DFT results

Sn3SbO8 (Immm, #71) was studied in r2SCAN, where its photon-energy span of the optically clear window above the lowest-lying plasmon mode equals 3.48 eV, its bandwidth of hyperbolic dispersion equals 0.31 eV, its CIELAB chroma equals 21, its perceptual lightness L* equals 27, its a* (redness/greenness) equals 21 and its CIE 1976 colour parameter b* equals -3.